Task: estimate the MACE-MPA-0 (machine-learned potential) result for BaSrCa$_2$Au$_4$In$_4$ in C2/m, No. 12.
Answer: volume of the unit cell 656.5 Å³ and number of formula units Z 2

Q: What does r²SCAN+rVV10 give for the Hf-Ni-Ga compound Hf$_6$NiGa$_2$ in P$\bar{6}$2m, No. 189?
A: The volume of the unit cell is 170.7 Å³ and the number of formula units Z is 1.

Task: estimate the vdW-DF3-opt1 result for BaWO$_4$ (barium tungsten oxide) in I4$_1$/amd, No. 141.
Answer: cell volume 457.7 Å³ and number of atoms in the cell 24

Q: What does DFT-r2SCAN give for gamma-TeO$_2$?
A: The unit cell volume (12 atoms) is 190.3 Å³.

Task: estimate the SevenNet-0 (machine-learned potential) result for SiSn in P3m1.
Answer: cell volume 166.0 Å³, number of atoms in the cell 6 and volume per atom 27.67 Å³

Task: estimate the DFT-r2SCAN result for SrCu$_2$O$_2$ (strontium copper oxide) in I4$_1$/amd, No. 141.
Answer: unit-cell volume (20 atoms) 291.8 Å³

Task: estimate the DFT-r2SCAN result for the Sc-Pd-Sn compound ScPd$_3$Sn in Pnma, No. 62.
Answer: conventional cell volume 337.8 Å³ and number of atoms in the cell 20

Task: estimate the r²SCAN+rVV10 result for Ba2Pt2I in P63/mmc.
Answer: cell volume 330.6 Å³ and number of formula units Z 2

Task: estimate the PET-OMAD-S (machine-learned potential) result for rock-salt CaO.
Answer: conventional cell volume (8 atoms) 108.3 Å³

Task: estimate the DFT-r2SCAN result for Sc$_2$Ta$_2$C$_3$ (scandium tantalum carbide) in R$\bar{3}$m, No. 166.
Answer: unit cell volume (hexagonal axes) 283.7 Å³ and number of formula units Z 3

Task: estimate the DFT-PBEsol result for the La-Ru-Ga compound La$_3$RuGa in Fmmm, No. 69.
Answer: unit cell volume (40 atoms) 1008 Å³ and volume per atom 25.19 Å³

Task: estimate the DFT-r2SCAN result for TaRhSi (tantalum rhodium silicide) in Pnma, No. 62.
Answer: volume of the conventional unit cell 173.9 Å³, number of atoms in the cell 12 and volume per atom 14.49 Å³

Q: What does PET-OMat-S (machine-learned potential) give for Ca6Mg2N in Fm-3m?
A: The conventional cell volume is 1101 Å³, the number of atoms in the cell is 36 and the volume per atom is 30.58 Å³.

Q: What does DFT-HSE06 give for Ta2Au in Fmmm?
A: The unit-cell volume (Z = 4) is 210.7 Å³.

Q: What does DFT-r2SCAN give for SrCaSc$_4$O$_8$ (strontium calcium scandium oxide) in F$\bar{4}$3m, No. 216?
A: The volume of the conventional unit cell is 769.6 Å³, the number of formula units Z is 4 and the volume per atom is 13.74 Å³.

Task: estimate the DFT-PBE result for spinel CuCo$_2$S$_4$.
Answer: unit cell volume 851.6 Å³ and number of atoms in the cell 56